Calculated properties

Gd3WO6Cl3 (space group P63/m); DFT-r2SCAN; single-axis rms displacement u_rms (Gd, 0 K) 0.033 Å; single-axis rms displacement u_rms (W, 0 K) 0.026 Å; single-axis rms displacement u_rms (O, 0 K) 0.054 Å; single-axis rms displacement u_rms (Cl, 0 K) 0.053 Å